{"compound": "orthorhombic ZnGaAlO4", "space_group": "Imma, orthorhombic", "method": "DFT (LDA)", "cell volume V [Å³]": 271.4, "number of formula units Z": 4}
{"compound": "trigonal SrMgAu2Al2", "space_group": "P-3m1, trigonal", "method": "hybrid DFT (HSE06)", "unit cell volume (6 atoms) [Å³]": 131.0}